Simulation summary

According to r2SCAN, cerium europium aluminum oxide (CeEuAl2O6) in No. 44 has an energy above hull of 0.0 meV/atom, a cohesive energy of 6.51 eV/atom, a states at Fermi level of 1.00 per eV per atom, an unenhanced Sommerfeld coefficient of 23.5 mJ/(mol K²) and a density of 6.96 g/cm³.
At the PBEsol+DMFT level, Hf3Ru intermetallic in No. 223 (remark: doubtful: differences from other cells or methods may come from unequal k-meshes, smearings or other settings) shows an electronic heat capacity coefficient γ of 10.824 mJ/(mol K²).
According to r2SCAN, LaCe2Pd2Cu2Si4 in No. 71 has an energy above hull of 11 meV/atom, a cohesive energy of 5.03 eV/atom, a states at Fermi level of 0.78 per eV per atom, an unenhanced Sommerfeld coefficient of 20.2 mJ/(mol K²) and a density of 6.76 g/cm³.
According to PBEsol+DMFT, palladium platinum copper oxide (PdPtCu2O4) in No. 10 has an electronic heat capacity coefficient γ of 35.672 mJ/(mol K²).
At the r2SCAN level, strontium copper arsenide (Sr2Cu3As4) in No. 115 shows an energy above hull of 13 meV/atom, a cohesive energy of 3.62 eV/atom, a states at Fermi level of 0.18 per eV per atom, an unenhanced Sommerfeld coefficient of 3.87 mJ/(mol K²) and a density of 6.09 g/cm³.
According to PET-MAD, by thermodynamic integration, La2Ir2In intermetallic in No. 15 has a melting point by a universal potential of 1225 K, a heat of fusion by a universal potential of 83.0 kJ/mol and a change of volume on melting by a universal potential of 5.1 %.
According to r2SCAN, Y5Al2 intermetallic in No. 72 has an energy above hull of 69 meV/atom, a cohesive energy of 4.19 eV/atom, a states at Fermi level of 0.82 per eV per atom, an unenhanced Sommerfeld coefficient of 13.58 mJ/(mol K²) and a density of 4.21 g/cm³.
At the r2SCAN level, Na2HgPuO6 in Pnnm shows an energy above hull of 113 meV/atom, a cohesive energy of 3.99 eV/atom, a states at Fermi level of 0.17 per eV per atom, an unenhanced Sommerfeld coefficient of 4.0 mJ/(mol K²), a density of 6.63 g/cm³ and a formation energy with spin-orbit coupling of -1.761 eV/atom.
At the PBEsol, harmonic, at constant volume level, Li5Sr2Mg2O2F9 in No. 99 shows a harmonic heat capacity at 298 K by PBEsol of 416 J/(mol K).
At the PBEsol+DMFT level, the (11-20) surface of Ru2CoAg intermetallic in No. 156 (5.4 Å thick film) shows an electronic heat capacity coefficient γ of 35.816 mJ/(mol K²).
At the r2SCAN level, Fe5Rh2Pd2 in C2/m shows an energy above hull of 136 meV/atom, a cohesive energy of 4.76 eV/atom, a states at Fermi level of 0.71 per eV per atom, an unenhanced Sommerfeld coefficient of 15.12 mJ/(mol K²) and a density of 9.62 g/cm³.
At the r2SCAN level, Ru2NbIn intermetallic in No. 123 shows an energy above hull of 38 meV/atom, a cohesive energy of 5.69 eV/atom, a states at Fermi level of 0.35 per eV per atom, an unenhanced Sommerfeld coefficient of 3.28 mJ/(mol K²) and a density of 10.54 g/cm³.
According to r2SCAN, sodium copper uranium sulfide (NaCuUS4) in No. 11 has an energy above hull of 73 meV/atom, a cohesive energy of 4.34 eV/atom, a states at Fermi level of 0.15 per eV per atom, an unenhanced Sommerfeld coefficient of 2.52 mJ/(mol K²), a density of 5.17 g/cm³ and a formation energy with spin-orbit coupling of -1.165 eV/atom.
According to PBEsol+DMFT, yttrium nickel gallium silicide (Y3NiGa3Si2) in No. 189 has an electronic heat capacity coefficient γ of 9.387 mJ/(mol K²).
At the PBEsol+DMFT level, PrMnSi in P4/nmm shows an electronic heat capacity coefficient γ of 27.525 mJ/(mol K²).
According to r2SCAN, a-Ni-Pt (28 at.% Pt, balance Ni) (remark: a learned potential made the glass) has a vibrational entropy at 300 K of 4.17 k_B per atom and a zero-point energy of 30.8 meV/atom.
At the r²SCAN, harmonic, at constant volume level, Ca8Au3Si12 in Amm2 shows a harmonic heat capacity at 298 K by r2SCAN of 518 J/(mol K).
According to r2SCAN, yttrium palladium fluoride (YPdF6) in No. 2 has an isochoric heat capacity (50 K) of 42.4 J/(mol K), an isochoric heat capacity (100 K) of 92.8 J/(mol K), an isochoric heat capacity (200 K) of 148.0 J/(mol K), an isochoric heat capacity (298 K) of 171.2 J/(mol K), an isochoric heat capacity (600 K) of 191.2 J/(mol K) and an isochoric heat capacity (1000 K) of 196.8 J/(mol K).
At the r2SCAN level, V2Mn2Ga intermetallic in No. 107 shows an energy above hull of 30 meV/atom, a cohesive energy of 3.99 eV/atom, a states at Fermi level of 0.29 per eV per atom, an unenhanced Sommerfeld coefficient of 3.45 mJ/(mol K²) and a density of 6.65 g/cm³.
According to PBEsol+DMFT, Ag2Ru5 intermetallic in No. 139 (with the lattice vectors of Ag2Cu5) has an electronic heat capacity coefficient γ of 17.409 mJ/(mol K²).
According to r2SCAN, SrPt2Sn4 in Pnma has an energy above hull of 24 meV/atom, a cohesive energy of 4.37 eV/atom, a states at Fermi level of 0.46 per eV per atom, an unenhanced Sommerfeld coefficient of 7.49 mJ/(mol K²), a density of 9.86 g/cm³ and a formation energy with spin-orbit coupling of -0.606 eV/atom.
According to r²SCAN+rVV10, vanadium tungsten selenide (VW3Se8) in No. 187 has a vibrational entropy (50 K) of 32 J/(mol K), a vibrational entropy (100 K) of 112 J/(mol K), a vibrational entropy (200 K) of 260 J/(mol K), a vibrational entropy (298 K) of 366 J/(mol K), a vibrational entropy (600 K) of 566 J/(mol K) and a vibrational entropy (1000 K) of 718 J/(mol K).
At the r2SCAN level, magnesium rhodium boride (Mg2Rh12B7) in No. 174 shows an energy above hull of 76 meV/atom, a cohesive energy of 5.70 eV/atom, a states at Fermi level of 0.38 per eV per atom, an unenhanced Sommerfeld coefficient of 18.9 mJ/(mol K²) and a density of 9.11 g/cm³.
At the r2SCAN level, Rh4Zn3Al intermetallic in No. 123 shows an energy above hull of 1 meV/atom, a cohesive energy of 4.37 eV/atom, a states at Fermi level of 0.36 per eV per atom, an unenhanced Sommerfeld coefficient of 6.80 mJ/(mol K²) and a density of 9.95 g/cm³.
According to PET-OMAD-S (machine-learned potential), mercury aluminum indium selenide (HgAlInSe4) in No. 82 has a mean linear thermal expansion coefficient at 300 K of 7.187 10⁻⁶/K, a mean Grüneisen parameter at 300 K of 0.461, a heat capacity at constant pressure at 300 K of 165.27 J/(mol K) and an entropy at 298.15 K of 282.59 J/(mol K).
At the r²SCAN, harmonic level, CaFe2O4-type strontium yttrium oxide (SrY2O4) (element: Sr) shows a ratio of the lowest phonon gap's upper edge to its lower (1 if there is no gap) by r2SCAN of 1.08, a zero-point energy by r2SCAN of 53.4 meV per atom, a vibrational entropy at 298 K by r2SCAN of 158.2 J/(mol K), a mean frequency of Sr's vibrations by r2SCAN of 138 cm⁻¹, a mean force constant of Sr by r2SCAN of 115 N/m and a root-mean-square displacement of Sr along one axis at 0 K by r2SCAN of 0.0398 Å.
According to r2SCAN, alpha-bismuth triborate (BiB3O6) has a vibrational entropy (50 K) of 15 J/(mol K), a vibrational entropy (100 K) of 44 J/(mol K), a vibrational entropy (200 K) of 100 J/(mol K), a vibrational entropy (298 K) of 149 J/(mol K), a vibrational entropy (600 K) of 269 J/(mol K) and a vibrational entropy (1000 K) of 380 J/(mol K).
At the PBEsol+DMFT level, MnMo7 intermetallic in No. 123 (biaxially strained by -0.8% in the (100) plane) shows an electronic heat capacity coefficient γ of 25.872 mJ/(mol K²).
According to PBEsol+DMFT, tantalum vanadium selenide (Ta3V3Se4) in No. 38 has an electronic heat capacity coefficient γ of 21.27 mJ/(mol K²).
According to r2SCAN, CaNbIr intermetallic in No. 129 has an energy above hull of 16 meV/atom, a cohesive energy of 5.67 eV/atom, a states at Fermi level of 0.70 per eV per atom, an unenhanced Sommerfeld coefficient of 4.95 mJ/(mol K²), a density of 7.69 g/cm³ and a formation energy with spin-orbit coupling of -0.456 eV/atom.
At the r²SCAN+rVV10, harmonic level, MgAgBi intermetallic in No. 216 shows a ratio of the lowest phonon gap's upper edge to its lower (1 if there is no gap) by r2SCAN of 1.23, a zero-point energy by r2SCAN of 21.2 meV per atom and a vibrational entropy at 298 K by r2SCAN of 131.1 J/(mol K).
According to r2SCAN, lanthanum cobalt boride (La3Co7B2) in No. 12 has an energy above hull of 119 meV/atom, a cohesive energy of 4.86 eV/atom, a states at Fermi level of 0.57 per eV per atom, an unenhanced Sommerfeld coefficient of 16.3 mJ/(mol K²) and a density of 8.32 g/cm³.